Computed values

1. rhombohedral CdS₂Zn in R3m, #160: PET-OMat-S (machine-learned potential) unit cell volume (hexagonal axes, 12 atoms) 277.1 Å³